ZrNbAl6 in C2/m / LAK / near-Fermi-level density of states (DOS, window half-width ≈ 0.2 eV) 0.262 states/eV per atom
KLiNb2Se6 in R3 / LDA / orientationally averaged effective hole mass (harmonic average) 0.424 m₀
CaHfN2 in R-3m / r²SCAN / high-frequency dielectric constant 8.10 / ε_ion 54.8 / refractive index n 2.85 / birefringence δ 0.262 / normal-incidence reflectance below the band gap 0.230 / electronic part of the polarisability (αel) 8.72 Å³ per formula unit
Cs2LiAsO4 in Cmc21 / r²SCAN / elastic constant C44 6.8 GPa / elastic constant C55 9.6 GPa / elastic constant C66 11.8 GPa